crystal & symmetry & functional & spin splitting at the conduction edge in r2SCAN [meV] & linear coefficient of the conduction edge's spin splitting in r2SCAN [eV Å] & share of Rashba's pattern in the conduction edge's spins in r2SCAN [%] & share of the conduction edge's spins on one axis in r2SCAN [%] & overall share of the conduction edge's spins on one axis in r2SCAN [%] & valley splitting of the valence edge in r2SCAN [meV] \\
\hline
Cs4Ba3Bi(CO3)4SeF3 & Pm & r2SCAN with spin-orbit coupling & 748 & 7.73 & 51 & 100 & 100 & 0.000 \\